Computed values

Compound & Symmetry & Functional & CBM effective mass [mₑ] \\
\hline
Sr2HfZrO6 & P4/m & GGA-PBEsol & 0.50 \\
CaAl2SiO6 & Cc & r²SCAN & 0.46 \\